Computed values

Formula	Symmetry	Theory	Average Cd-site bond length (4 nearest neighbors) [Å]
CdZn5STe3Se2	Pm	HSE06	2.697